DFT results

[HSE06] monoclinic VSi₃₁O₆₄ (C2): calculated band gap = 3.15 eV
[HSE06] orthorhombic CdZnSSe (Pmn2₁), (100) surface, thickness t = 6.1 Å: mean NN distance = 2.372 angstrom, separation of the film's two opposite outermost atomic planes = 4.341 angstrom, minimum interatomic distance = 2.253 angstrom
[the study of a defect (r2SCAN+rVV10, along one configuration coordinate)] monoclinic Mg₂Cd₂TeSe₃ (C2), indium replacing cadmium (In_Cd): defect luminescence FWHM at 300 K = 0.46 eV, Huang–Rhys parameter S of the defect center = 37.4
[r2SCAN] SrBeSbH (P3m1): static k value = 13.2
[r2SCAN+rVV10 with HSE06 band edges] monoclinic sodium thulium indium selenide Na₃Tm₂InSe₆ (C2/m), manganese replacing indium (Mn_In): 300 K emission peak width (FWHM) for capture of a CBM electron by the 0 charge state = 0.40 eV
[r2SCAN] NiScS2 (P3m1): V/N = 17.2 Å³/atom
[r2SCAN+rVV10] triclinic potassium thallium ruthenium oxide KTlRuO₄ (P1̄): per-atom electron population of the occupied Ru(4d) states = 5.5, occupied Ru 4d band centre relative to the VBM = -5.28 eV, per-atom electron population of the occupied O(2p) states = 4.8, occupied O 2p band centre relative to the VBM = -3.55 eV
[r2SCAN] monoclinic intermetallic Cu₃Zn₄Al (C2/m): real part of the dielectric function at 633 nm = -9.3, imaginary part of the dielectric constant at a wavelength of 633 nm = 35
[r2SCAN shifted to the HSE06 gap] monoclinic sodium copper fluoride Na₂CuF₄ (P2₁/c): RI at 589 nm (vibration direction 33° from a) = 1.38, n (λ = 589 nm, E at 36° to c) = 1.43, index of refraction along b at a wavelength of 589 nm = 1.43
[r2SCAN] rhombohedral Ba₂MgC₆O₆N₆ (R3̄): high-frequency relative permittivity = 3.31, ionic dielectric constant ε_ion = 4.79, refractive index = 1.82, optical birefringence = 0.306, reflectivity below the band gap = 0.084, electronic polarizability volume = 24.8 Å³ per formula unit
[r2SCAN] orthorhombic intermetallic TiV₂Ga (Ama2): electric field gradient (EFG) V_zz at titanium nuclei = 2.81 ×10²¹ V/m², Ti-site field-gradient asymmetry parameter = 0.33, abs(C_Q) for Ti = 16.8 MHz, highest nuclear quadrupole resonance frequency of titanium = 3.56 MHz, electric field gradient (EFG) V_zz at gallium nuclei = 0.72 ×10²¹ V/m², Ga-site field-gradient asymmetry parameter = 0.25
[r2SCAN+rVV10] zinc-blende BePo (F-43m), temperature: 300: κ_L along c at 300 K (r2SCAN-BTE) = 53.58 W m⁻¹ K⁻¹